Computed values

| crystal | symmetry | method | result |
|---|---|---|---|
| Hf₃MnAl₃Ge₂ | P6̄2m | r2SCAN | 5d orbital population per Hf atom (occupied states) 3.1; DOS-weighted average of E − EF over occupied Hf 5d states -2.88 eV; 3d orbital population per Mn atom (occupied states) 6.1; DOS-weighted average of E − EF over occupied Mn 3d states -1.63 eV; 3p orbital population per Al atom (occupied states) 2.2; DOS-weighted average of E − EF over occupied Al 3p states -4.24 eV |
| Ba3Mg2Ga2 | Pbcm | r2SCAN | 5p orbital population per Ba atom (occupied states) 6.0; DOS-weighted average of E − EF over occupied Ba 5p states -14.18 eV; 4s orbital population per Ga atom (occupied states) 1.7; DOS-weighted average of E − EF over occupied Ga 4s states -5.70 eV; 4p orbital population per Ga atom (occupied states) 3.6; DOS-weighted average of E − EF over occupied Ga 4p states -1.15 eV |
| TlCdZnCl₅ | C2/c | r2SCAN+rVV10 | 6s orbital population per Tl atom (occupied states) 2.0; centre of gravity of the occupied Tl 6s states with respect to the top of the valence band -2.52 eV; 6p orbital population per Tl atom (occupied states) 0.7; 4d orbital population per Cd atom (occupied states) 10; centre of gravity of the occupied Cd 4d states with respect to the top of the valence band -6.97 eV; 3d orbital population per Zn atom (occupied states) 10 |
| La4Sn5Si2 | P2/m | r2SCAN | 5d orbital population per La atom (occupied states) 2.2; DOS-weighted average of E − EF over occupied La 5d states -2.20 eV; 4f orbital population per La atom (occupied states) 0.2; DOS-weighted average of E − EF over occupied La 4f states -1.46 eV; 5s orbital population per Sn atom (occupied states) 1.4; DOS-weighted average of E − EF over occupied Sn 5s states -7.26 eV |
| Mo₅Cr | Cmmm | r2SCAN | 4d orbital population per Mo atom (occupied states) 5.2; DOS-weighted average of E − EF over occupied Mo 4d states -2.93 eV; 3d orbital population per Cr atom (occupied states) 5.0; DOS-weighted average of E − EF over occupied Cr 3d states -2.25 eV |
| guanine (C₅H₅N₅O) | - | r2SCAN+rVV10 | 2p orbital population per C atom (occupied states) 2.1; centre of gravity of the occupied C 2p states with respect to the top of the valence band -6.22 eV; 1s orbital population per H atom (occupied states) 0.5; centre of gravity of the occupied H 1s states with respect to the top of the valence band -7.90 eV; 2p orbital population per O atom (occupied states) 4.7; centre of gravity of the occupied O 2p states with respect to the top of the valence band -3.85 eV |
| C₂₄H₃₀N₂O₆ | P1 | r2SCAN+rVV10 | 2p orbital population per C atom (occupied states) 2.7; centre of gravity of the occupied C 2p states with respect to the top of the valence band -5.08 eV; 1s orbital population per H atom (occupied states) 0.7; centre of gravity of the occupied H 1s states with respect to the top of the valence band -5.38 eV; 2p orbital population per O atom (occupied states) 4.4; centre of gravity of the occupied O 2p states with respect to the top of the valence band -4.02 eV |
| Y8Sb3Te4 | C2/m | r2SCAN+rVV10 | 5s orbital population per Te atom (occupied states) 1.6; DOS-weighted average of E − EF over occupied Te 5s states -12.76 eV; 5p orbital population per Te atom (occupied states) 4.5; DOS-weighted average of E − EF over occupied Te 5p states -4.46 eV |
| NpOsSi | Pnma | r2SCAN | 6d orbital population per Np atom (occupied states) 2.8; DOS-weighted average of E − EF over occupied Np 6d states -2.98 eV; 5f orbital population per Np atom (occupied states) 4.0; DOS-weighted average of E − EF over occupied Np 5f states -1.07 eV; 5d orbital population per Os atom (occupied states) 7.0; DOS-weighted average of E − EF over occupied Os 5d states -2.82 eV |
| CaPt₂Bi₂ | P2₁/m | r2SCAN+rVV10 | 5d orbital population per Pt atom (occupied states) 9.2; DOS-weighted average of E − EF over occupied Pt 5d states -3.33 eV; 6s orbital population per Bi atom (occupied states) 1.8; DOS-weighted average of E − EF over occupied Bi 6s states -11.35 eV; 6p orbital population per Bi atom (occupied states) 3.4; DOS-weighted average of E − EF over occupied Bi 6p states -3.57 eV |
| Co2NiPt3 | Cmmm | r2SCAN | 3d orbital population per Co atom (occupied states) 7.6; DOS-weighted average of E − EF over occupied Co 3d states -2.72 eV; 3d orbital population per Ni atom (occupied states) 8.7; DOS-weighted average of E − EF over occupied Ni 3d states -2.07 eV; 5d orbital population per Pt atom (occupied states) 9.0; DOS-weighted average of E − EF over occupied Pt 5d states -3.79 eV |
| Pt₃Ga₂Ge | P2₁/m | r2SCAN | 4s orbital population per Ge atom (occupied states) 1.5; DOS-weighted average of E − EF over occupied Ge 4s states -9.09 eV; 4p orbital population per Ge atom (occupied states) 2.6; DOS-weighted average of E − EF over occupied Ge 4p states -4.57 eV |
| C₃H₉Cl₃N₂Si | P2₁/c | r2SCAN+rVV10 | 2p orbital population per N atom (occupied states) 3.3; centre of gravity of the occupied N 2p states with respect to the top of the valence band -3.70 eV; 1s orbital population per H atom (occupied states) 0.7; centre of gravity of the occupied H 1s states with respect to the top of the valence band -4.88 eV; 3p orbital population per Si atom (occupied states) 1.2; centre of gravity of the occupied Si 3p states with respect to the top of the valence band -5.12 eV |
| Nb₃Fe₅Co₃Al | P3m1 | r2SCAN | 3p orbital population per Al atom (occupied states) 2.6; DOS-weighted average of E − EF over occupied Al 3p states -3.60 eV |
| TiNbVSn | F4̄3m | r2SCAN | 5s orbital population per Sn atom (occupied states) 1.3; DOS-weighted average of E − EF over occupied Sn 5s states -8.73 eV; 5p orbital population per Sn atom (occupied states) 3.1; DOS-weighted average of E − EF over occupied Sn 5p states -3.61 eV |
| NdIrGe₂ | Immm | r2SCAN | 5d orbital population per Nd atom (occupied states) 2.2; DOS-weighted average of E − EF over occupied Nd 5d states -2.72 eV; 5d orbital population per Ir atom (occupied states) 8.0; DOS-weighted average of E − EF over occupied Ir 5d states -2.92 eV; 4s orbital population per Ge atom (occupied states) 1.4; DOS-weighted average of E − EF over occupied Ge 4s states -8.80 eV |